compound & symmetry & functional & result \\
\hline
C2 Nb3 P2 Zr1 & P3m1, #156 & MACE-MPA-0 (machine-learned potential) & volume of the conventional unit cell 112.9 Å³; number of formula units Z 1 \\
O10 P1 Ta1 V2 & P4, #75 & SevenNet-l3i5 (machine-learned potential) & unit cell volume 182.7 Å³; number of formula units Z 1 \\
As1 La1 O4 & I41/amd, #141 & r2SCAN meta-GGA & volume of the conventional unit cell 360.0 Å³; number of atoms in the cell 24; volume per atom 15.00 Å³ \\
As1 Cs1 Pb1 & R3m, #160 & PET-OMAD-S (machine-learned potential) & volume of the unit cell (hexagonal axes) 327.4 Å³; number of formula units Z 3 \\
Al1 Ga2 Ir2 Ni1 Ti3 & Amm2, #38 & SevenNet-0 (machine-learned potential) & cell volume (Z = 2) 266.7 Å³; volume per atom 14.82 Å³ \\
As1 Hg2 I1 & P3m1, #156 & GGA-PBEsol & volume of the conventional unit cell 115.7 Å³; number of formula units Z 1; volume per atom 28.92 Å³ \\
CuPt-ordered InGaAs2 & R3m, #160 & DFT-LDA & cell volume (hexagonal axes) 300.4 Å³; number of formula units Z 3 \\
La1 Mg1 O4 Sc1 & I4mm, #107 & GGA-PBE & cell volume V (14 atoms) 176.2 Å³ \\
Ga2 Se1 Te1 & R3m, #160 & DFT-LDA & volume of the unit cell (hexagonal axes, 12 atoms) 317.9 Å³; volume per atom 26.49 Å³ \\
B1 P1 S4 & I222, #23 & HSE06 hybrid DFT & unit cell volume (Z = 2) 340.6 Å³ \\
Hf1 O4 Sn1 & Cmmm, #65 & PET-OMat-S (machine-learned potential) & cell volume V 152.2 Å³; number of formula units Z 2; volume per atom 12.68 Å³ \\
Ca2 Lu1 P3 Pd7 & I-4m2, #119 & r2SCAN meta-GGA & unit cell volume (26 atoms) 452.6 Å³ \\
Au2 Br4 Li1 & P-42m, #111 & rev-vdW-DF2 & unit cell volume 209.9 Å³; number of formula units Z 1; volume per atom 29.98 Å³ \\
Sb2 Sr1 & P21/m, #11 & r2SCAN meta-GGA & conventional cell volume (6 atoms) 196.0 Å³ \\
Mo1 Rh1 Ti1 Zr1 & P4mm, #99 & r2SCAN meta-GGA & cell volume 66.52 Å³; number of formula units Z 1 \\
Al3 Co2 Cu1 & P4/mmm, #123 & GGA-PBEsol & unit cell volume 70.62 Å³; number of atoms in the cell 6; volume per atom 11.77 Å³ \\